Simulation summary

Within r2SCAN, Ti6Pt7Al16 (100) (space group Fm-3m) (4 Al termination above Ti4Pt3) is found to have a work function of 4.2 eV. Tc2P3 (space group C2/m) was studied in r2SCAN, where its DOS at E_F equals 0.27 per eV per atom. Within r2SCAN, YZrAu4 (space group P4/mmm) is found to have a ⟨ε_2^inter⟩ (800–2500 nm) of 19. Within r2SCAN, CaZn2Ti2O7 (space group Imm2) is found to have an average on-site harmonic force constant for calcium of 110 N/m, an average on-site harmonic force constant for zinc of 153 N/m, an average on-site harmonic force constant for titanium of 457 N/m and an average on-site harmonic force constant for oxygen of 209 N/m. CaMg2Ag2 (space group I4/mmm) ((100) in-plane biaxial strain of +1%) was studied in r2SCAN, where its unit-cell parameter c equals 12.69 Å, its volumetric mass density equals 4.316 g cm⁻³, its mean nearest-neighbour distance equals 2.878 Å, its distance from silver to the closest atom in its first coordination shell equals 2.723 Å and its d_max from Ag to its first coordination shell equals 2.812 Å. The point defect F_O in LiCl·H2O (space group Cmcm) was studied in r2SCAN with HSE06 band edges, where its (−/+) level relative to the valence band maximum equals 3.24 eV and its (−/+) level's depth below the conduction band minimum equals 3.70 eV. Y2ScAlN4 (space group Pmmm) was studied in r2SCAN, where its theoretical band gap E_g equals 0.8 eV. BaTaNbS6 (space group P3) was studied in r2SCAN+rVV10, where its G equals 13.3 GPa, its tensile modulus equals 35.2 GPa, its ν equals 0.32, its volumetric mass density equals 4.57 g cm⁻³, its inverse volume compressibility equals 28.8 GPa and its A^U equals 4.2. Hf3CdN (221) (space group Pm-3m) was studied in r2SCAN, where its work function equals 3.9 eV. Within WC, MgSc2In (space group Pmmm) is found to have a density of electronic states g(E) within roughly 0.2 eV on either side of the Fermi level of 0.959 states/eV per atom. SrMg8Ga4 (space group I4/mmm) was studied in r2SCAN, where its bare conduction-electron plasma energy E_p equals 5.62 eV, its smallest principal Drude plasma energy ħω_p equals 4.49 eV, its lowest volume plasmon energy E_p equals 11.95 eV, its −ε_1/ε_2 at 633 nm equals 0.91, its opaque-surface solar absorptance α_sol equals 23 % and its visible light transmittance of a 10 nm film equals 18 %. Ni12Al3Si (space group P4/mmm) was studied in r2SCAN, where its Si-site V_zz equals -0.01 ×10²¹ V/m². InBi4Se7 (space group P-3m1) ((0001) in-plane biaxial strain of -1%) was studied in r2SCAN+rVV10, where its cell volume per atom equals 28 Å3/atom. Within r2SCAN+U, Tl3PbNi2F9 (space group P-3m1) is found to have a Néel point of 57 K, a mean-field ordering temperature of 101 K, a Curie–Weiss temperature of -101 K, a spin wave (SW) bandwidth W_SW of 26 meV, a maximum magnon velocity of 9.6 km/s and a minimum spin-wave velocity of 7.5 km/s. Within r2SCAN, Sr3PtGa2 (space group Pnma) is found to have a worst-axis resistivity scaling figure of merit ρ_0 × λ of 69.4 ×10⁻¹⁶ Ω m². Within PBEsol, BaSrSn2Te4 (space group P2/m) is found to have a min. optical phonon freq. at Γ (imag. as negative) of 37.60 cm-1. Within r2SCAN+rVV10 shifted to the HSE06 gap, CsTlAs (space group C2/m) is found to have a refractive index at 3° from [001] at a wavelength of 589 nm of 2.18, a refractive index at 589 nm for light polarized along b of 3.04 and a refractive index n for 589 nm light polarised nearly normal to the b–c plane of 3.05. Tm2PdPtSb2 (space group P-4m2) was studied in PET-OMat-S (machine-learned potential), where its cell volume per atom equals 23 Å3/atom. Within PBEsol+DMFT at 600 K with a fixed double counting, TcCo2Pt (space group Cmcm) (double counting: fixed, bands: pbesol, kelvin: 600) is found to have a magnetic-ion PDOS normalized to the total DOS at the poorer DMFT gap edge (0 when the gap is absent or determined by a wide band) of 0.00 %. CoAuCu (space group P3m1) ((11-20) in-plane biaxial strain of +3%) was studied in r2SCAN+rVV10, where its cell volume per atom equals 14 Å3/atom. Mg2CdZnTe4 (space group Cm) was studied in PBEsol, where its ΔH_f equals -0.6 eV atom⁻¹. Within r2SCAN, Fe5Ni (space group P4/mmm) is found to have a reflectance (λ = 450 nm) of 56 %, a reflectance (λ = 550 nm) of 56 %, a reflectance (λ = 633 nm) of 58 % and a reflectance (λ = 650 nm) of 58 %. Within r2SCAN, MgTi2 (space group Cmcm) is found to have a theoretical band gap E_g of 0.0 eV. Within r2SCAN + spin-orbit coupling, K3Tl3SnBr8 (space group R-3m) is found to have a VB spin splitting of 0.00 meV, a spin-splitting coefficient α_VB of 0.00 eV Å, a conduction-band spin splitting of 0.00 meV and a conduction-band spin-splitting coefficient α of 0.00 eV Å.